First-principles data

When cubic SrSnO3 [Pm-3m, cubic] is calculated with PET-OMAD-S+D3(BJ) (machine-learned potential), the unit-cell volume is 65.62 Å³ and the number of formula units Z is 1. We ran PET-OMat-S (machine-learned potential) on KTlO [C2/m] and found that its unit-cell volume (12 atoms) is 299.2 Å³. When cubic Fr2Se [Fm-3m, cubic] is calculated with PBEsol, the unit-cell volume (12 atoms) is 599.3 Å³. We ran PET-OMAD-S (machine-learned potential) on HfScN2 [P4/mmm] and found that its unit-cell volume is 44.72 Å³ and its number of atoms in the cell is 4.